First-principles data

Crystal & Functional & Remark & Result \\
\hline
B3 AlSb(111)B/tetragonal BaTe₂(100) heterointerface & r2SCAN+rVV10 with HSE06 band edges & - & valence band offset of AlSb with respect to BaTe₂ 0.22 eV; conduction band offset of AlSb with respect to BaTe₂ 0.69 eV \\
I41/amd YPO4(110) on P63mc ZnO(11-20) & r2SCAN+rVV10 with HSE06 band edges & - & valence band offset of YPO₄ with respect to ZnO -1.53 eV; conduction band offset of YPO₄ with respect to ZnO 3.82 eV \\
monoclinic Al₂O₃(100)/monoclinic HfSe₃(001) heterointerface & r2SCAN+rVV10 with HSE06 band edges & - & valence band offset of Al₂O₃ with respect to HfSe₃ -2.17 eV; conduction band offset of Al₂O₃ with respect to HfSe₃ 3.65 eV \\
F-43m BeTe(110) on I-42d CuInS2(110) & r2SCAN+rVV10 with HSE06 band edges & - & valence band offset of BeTe with respect to CuInS₂ 0.53 eV \\
hexagonal MnTe(101̄0)/wurtz-stannite Cu₂MgSiSe₄(010) heterointerface & r2SCAN+rVV10 with HSE06 band edges & - & valence band offset of MnTe with respect to Cu₂MgSiSe₄ -0.0423 eV; conduction band offset of MnTe with respect to Cu₂MgSiSe₄ -1.09 eV \\
monoclinic Ba₂TiO₄(010)/4H SiC(0001)A heterointerface & r2SCAN+rVV10 with HSE06 band edges & - & valence band offset of Ba₂TiO₄ with respect to SiC -1.99 eV; conduction band offset of Ba₂TiO₄ with respect to SiC 0.636 eV \\
tetragonal TmOI(001)/antifluorite Na₂O(111) heterointerface & r2SCAN+rVV10 with HSE06 band edges & 4f levels left out & valence band offset of TmOI with respect to Na₂O -2.54 eV; conduction band offset of TmOI with respect to Na₂O -2.12 eV \\
cubic BaF₂(111)/rhombohedral InSe(0001) heterointerface & r2SCAN+rVV10 with HSE06 band edges & - & valence band offset of BaF₂ with respect to InSe -3.21 eV; conduction band offset of BaF₂ with respect to InSe 4.50 eV \\
rhombohedral LaAlO₃(101̄4)/cubic CsH(110) heterointerface & r2SCAN+rVV10 with HSE06 band edges & - & valence band offset of LaAlO₃ with respect to CsH -1.03 eV; conduction band offset of LaAlO₃ with respect to CsH 0.99 eV \\
tetragonal ZnGa₂Se₄(100)/cubic ZnSe(100) heterointerface & r2SCAN+rVV10 with HSE06 band edges & - & valence band offset of ZnGa₂Se₄ with respect to ZnSe -0.112 eV; conduction band offset of ZnGa₂Se₄ with respect to ZnSe -0.0255 eV \\
I-42d CuBS2(101) on P42/nmc ZrO2(001) & r2SCAN+rVV10 with HSE06 band edges & - & valence band offset of CuBS₂ with respect to ZrO₂ 3.24 eV; conduction band offset of CuBS₂ with respect to ZrO₂ 0.28 eV \\
SiO₂(110) [I4̄2d]/hexagonal ZnO(101̄0) heterointerface & r2SCAN+rVV10 with HSE06 band edges & - & valence band offset of SiO₂ with respect to ZnO -2.22 eV; conduction band offset of SiO₂ with respect to ZnO 3.09 eV \\
tetragonal SnO₂(110)/cubic LaAlO₃(110) heterointerface, coincidence cell 2 & r2SCAN+rVV10 with HSE06 band edges & - & valence band offset of SnO₂ with respect to LaAlO₃ 0.108 eV; conduction band offset of SnO₂ with respect to LaAlO₃ -1.91 eV \\
Pm-3m BaSnO3(100) on Pnma SrZrO3(010) & r2SCAN+rVV10 with HSE06 band edges & - & valence band offset of BaSnO₃ with respect to SrZrO₃ -0.0628 eV; conduction band offset of BaSnO₃ with respect to SrZrO₃ -2.78 eV \\
Fm-3m K2PtCl6(110) on F-43m CdTe(110) & r2SCAN+rVV10 with HSE06 band edges & - & valence band offset of K₂PtCl₆ with respect to CdTe -2.78 eV; conduction band offset of K₂PtCl₆ with respect to CdTe -1.15 eV \\
hexagonal SrP(101̄0)/cubic AgCl(100) heterointerface & r2SCAN+rVV10 with HSE06 band edges & - & valence band offset of SrP with respect to AgCl 2.19 eV; conduction band offset of SrP with respect to AgCl 0.968 eV \\
cubic KBr(100)/zircon-type CaCrO₄(110) heterointerface, coincidence cell 3 & r2SCAN+rVV10 with HSE06 band edges & - & valence band offset of KBr with respect to CaCrO₄ 1.44 eV; conduction band offset of KBr with respect to CaCrO₄ 3.39 eV \\
bixbyite Dy₂O₃(110)/cubic HfO₂(110) heterointerface & r2SCAN+rVV10 with HSE06 band edges & 4f levels left out & valence band offset of Dy₂O₃ with respect to HfO₂ -0.62 eV; conduction band offset of Dy₂O₃ with respect to HfO₂ -0.56 eV \\
F-43m InSb(100) on I-42d CuBS2(103) & r2SCAN+rVV10 with HSE06 band edges & - & valence band offset of InSb with respect to CuBS₂ 1.37 eV; conduction band offset of InSb with respect to CuBS₂ -1.28 eV \\
tetragonal Na₂HgO₂(001)/cubic Si(100) heterointerface & r2SCAN+rVV10 with HSE06 band edges & - & valence band offset of Na₂HgO₂ with respect to Si -0.301 eV; conduction band offset of Na₂HgO₂ with respect to Si 1.37 eV \\
β-Li₃Sb(111)/hexagonal BN(0001) heterointerface & r2SCAN+rVV10 with HSE06 band edges & - & valence band offset of Li₃Sb with respect to BN 4.33 eV; conduction band offset of Li₃Sb with respect to BN -0.16 eV \\
cubic VFeSb(110)/tetragonal Sr₂TiO₄(001) heterointerface & r2SCAN+rVV10 with HSE06 band edges & - & valence band offset of VFeSb with respect to Sr₂TiO₄ 3.33 eV; conduction band offset of VFeSb with respect to Sr₂TiO₄ 1.24 eV \\
cubic CdS(110)/orthorhombic GeS(001) heterointerface & r2SCAN+rVV10 with HSE06 band edges & - & valence band offset of CdS with respect to GeS -1.42 eV; conduction band offset of CdS with respect to GeS -1.00 eV \\
tetragonal Ba₄Sb₂O(001)/cubic BaSe(100) heterointerface & r2SCAN+rVV10 with HSE06 band edges & - & valence band offset of Ba₄Sb₂O with respect to BaSe 1.41 eV; conduction band offset of Ba₄Sb₂O with respect to BaSe -0.299 eV \\
B3 BeTe(110)/tetragonal Ga₂AsP(100) [zincblende (110)] heterointerface & r2SCAN+rVV10 with dielectric-dependent hybrid r2SCAN band edges & not checked against measurements & valence band offset of BeTe with respect to Ga₂AsP -0.12 eV; conduction band offset of BeTe with respect to Ga₂AsP 0.76 eV \\
F-43m InP(100) on F-43m CuBr(100), fit 2 & r2SCAN+rVV10 with HSE06 band edges & not checked against measurements & valence band offset of InP with respect to CuBr -0.27 eV; conduction band offset of InP with respect to CuBr -1.08 eV \\
orthorhombic SiSe₂(010)/tetragonal CuInSe₂(110) heterointerface & r2SCAN+rVV10 with HSE06 band edges & - & valence band offset of SiSe₂ with respect to CuInSe₂ -0.867 eV; conduction band offset of SiSe₂ with respect to CuInSe₂ 1.05 eV \\
I4/m Ba2CaWO6(101) on 4H SiC(10-10) & r2SCAN+rVV10 with HSE06 band edges & - & valence band offset of Ba₂CaWO₆ with respect to SiC -1.73 eV; conduction band offset of Ba₂CaWO₆ with respect to SiC -0.630 eV \\
rhombohedral La₄Ti₃O₁₂(0001)/rhombohedral Te₄O₉(0001) heterointerface & r2SCAN+rVV10 with HSE06 band edges & - & valence band offset of La₄Ti₃O₁₂ with respect to Te₄O₉ 0.80 eV; conduction band offset of La₄Ti₃O₁₂ with respect to Te₄O₉ 1.67 eV \\
orthorhombic Ba₂ZnAs₂(010)/scheelite HfGeO₄(112) heterointerface, coincidence cell 2 & r2SCAN+rVV10 with HSE06 band edges & - & valence band offset of Ba₂ZnAs₂ with respect to HfGeO₄ 2.42 eV; conduction band offset of Ba₂ZnAs₂ with respect to HfGeO₄ -2.71 eV \\
I-42d CuInTe2(001) on I-42d ZnSnSb2(100), fit 2 & r2SCAN+rVV10 with HSE06 band edges & not checked against measurements & valence band offset of CuInTe₂ with respect to ZnSnSb₂ -0.16 eV; conduction band offset of CuInTe₂ with respect to ZnSnSb₂ 0.31 eV \\
F-43m AlAs(110) on P-4m2 Ga2AsP(100) [zincblende (110)] & r2SCAN+rVV10 with HSE06 band edges & not checked against measurements & valence band offset of AlAs with respect to Ga₂AsP -0.36 eV; conduction band offset of AlAs with respect to Ga₂AsP -0.14 eV \\